Calculations on YMgPd5Si2 (P4/mmm) with r2SCAN yield a formation energy relative to the convex hull of 89 meV per atom, an energy of cohesion of 4.73 eV/atom, a total density of states (TDOS) at EF of 0.18 per eV per atom, a band value of the electronic specific heat coefficient of 3.87 mJ/(mol K²) and a theoretical density of 7.80 g/cc.
With r2SCAN, we obtain for Cr2FeGe (Ama2) a formation energy relative to the convex hull of 123 meV per atom, an energy of cohesion of 3.79 eV/atom, a total density of states (TDOS) at EF of 0.54 per eV per atom, a band value of the electronic specific heat coefficient of 5.08 mJ/(mol K²) and a theoretical density of 7.29 g/cc.
As measured, La2Ni7 (P63/mmc) has a density of 8.36 g/cm³ (Ce2Ni7 type, X-ray density, X-ray powder diffraction). Calculations on La2Ni7 (P63/mmc) with r2SCAN yield a formation energy relative to the convex hull of 0.0 meV per atom, an energy of cohesion of 4.75 eV/atom, a total density of states (TDOS) at EF of 0.68 per eV per atom, a band value of the electronic specific heat coefficient of 14.40 mJ/(mol K²) and a theoretical density of 8.66 g/cc.
With r2SCAN, we obtain for CuPuZrS4 (Imma) a formation energy relative to the convex hull of 53 meV per atom, an energy of cohesion of 5.08 eV/atom, a total density of states (TDOS) at EF of 0.21 per eV per atom, a band value of the electronic specific heat coefficient of 3.43 mJ/(mol K²), a theoretical density of 5.62 g/cc and a ΔEf with SOC of -1.555 eV/atom.
Experiment gives VH2 (Fm-3m) a cohesive energy of 3.42 eV per atom and a density of 4.51 g/cm³. With r2SCAN, we obtain for VH2 (I4/mmm) a formation energy relative to the convex hull of 0.0 meV per atom, an energy of cohesion of 3.40 eV/atom, a total density of states (TDOS) at EF of 0.41 per eV per atom, a band value of the electronic specific heat coefficient of 2.91 mJ/(mol K²) and a theoretical density of 4.44 g/cc.
Calculations on CoNi2Pt9 (P4/mmm) with r2SCAN yield a formation energy relative to the convex hull of 10 meV per atom, an energy of cohesion of 5.53 eV/atom, a total density of states (TDOS) at EF of 1.21 per eV per atom, a band value of the electronic specific heat coefficient of 34.2 mJ/(mol K²), a theoretical density of 18.62 g/cc and a ΔEf with SOC of -0.091 eV/atom.
Calculations on EuCu6P2 (P4/mmm) with r2SCAN yield a formation energy relative to the convex hull of 28 meV per atom, an energy of cohesion of 3.97 eV/atom, a total density of states (TDOS) at EF of 0.36 per eV per atom, a band value of the electronic specific heat coefficient of 7.74 mJ/(mol K²) and a theoretical density of 7.59 g/cc.
With r2SCAN, we obtain for Sc5ZnSn3 (P63/mcm) a formation energy relative to the convex hull of 1 meV per atom, an energy of cohesion of 4.18 eV/atom, a total density of states (TDOS) at EF of 0.72 per eV per atom, a band value of the electronic specific heat coefficient of 15.21 mJ/(mol K²), a theoretical density of 5.45 g/cc and a ΔEf with SOC of -0.690 eV/atom.
Calculations on CaRuCuGe2 (I-4m2) with r2SCAN yield a formation energy relative to the convex hull of 62 meV per atom, an energy of cohesion of 4.43 eV/atom, a total density of states (TDOS) at EF of 0.56 per eV per atom, a band value of the electronic specific heat coefficient of 6.65 mJ/(mol K²) and a theoretical density of 6.62 g/cc.
Calculations on Hf3SbS8 (R-3m) with r²SCAN+rVV10 yield a formation energy relative to the convex hull of 49 meV per atom, an energy of cohesion of 5.33 eV/atom, a total density of states (TDOS) at EF of 0.14 per eV per atom, a band value of the electronic specific heat coefficient of 4.1 mJ/(mol K²), a theoretical density of 5.44 g/cc and a ΔEf with SOC of -1.374 eV/atom.
Calculations on Mn3TiSe6 (R3) with r2SCAN yield a formation energy relative to the convex hull of 64 meV per atom, an energy of cohesion of 3.86 eV/atom, a total density of states (TDOS) at EF of 0.35 per eV per atom, a band value of the electronic specific heat coefficient of 8.3 mJ/(mol K²) and a theoretical density of 5.34 g/cc.
Calculations on Y7Pd3 (P63mc) with r2SCAN yield a formation energy relative to the convex hull of 6 meV per atom, an energy of cohesion of 4.68 eV/atom, a total density of states (TDOS) at EF of 1.10 per eV per atom, a band value of the electronic specific heat coefficient of 25.9 mJ/(mol K²) and a theoretical density of 5.76 g/cc.
Calculations on Nb3PN (Cmcm) with r2SCAN yield a formation energy relative to the convex hull of 48 meV per atom, an energy of cohesion of 6.54 eV/atom, a total density of states (TDOS) at EF of 0.42 per eV per atom, a band value of the electronic specific heat coefficient of 4.90 mJ/(mol K²) and a theoretical density of 7.79 g/cc.
Calculations on AgPoBr4 (Cccm) with r²SCAN+rVV10 yield a formation energy relative to the convex hull of 46 meV per atom, an energy of cohesion of 2.35 eV/atom, a total density of states (TDOS) at EF of 0.16 per eV per atom, a band value of the electronic specific heat coefficient of 2.28 mJ/(mol K²), a theoretical density of 5.55 g/cc and a ΔEf with SOC of -0.423 eV/atom.
With r2SCAN, we obtain for Hf4SnSi (P4/mcc) a formation energy relative to the convex hull of 61 meV per atom, an energy of cohesion of 6.11 eV/atom, a total density of states (TDOS) at EF of 0.37 per eV per atom, a band value of the electronic specific heat coefficient of 5.16 mJ/(mol K²), a theoretical density of 11.73 g/cc and a ΔEf with SOC of -0.551 eV/atom.
Calculations on Sc4Co2Sn5 (P2/m) with r2SCAN yield a formation energy relative to the convex hull of 68 meV per atom, an energy of cohesion of 4.25 eV/atom, a total density of states (TDOS) at EF of 0.40 per eV per atom, a band value of the electronic specific heat coefficient of 10.2 mJ/(mol K²), a theoretical density of 6.55 g/cc and a ΔEf with SOC of -0.446 eV/atom.